trigonal Ca2OF2 in P-3m1, No. 164; DFT-LDA; unit cell volume 63.96 Å³; number of formula units Z 1
tetragonal LaPt2ZnGa in I-4m2, No. 119; r²SCAN; unit cell volume 196.6 Å³; number of formula units Z 2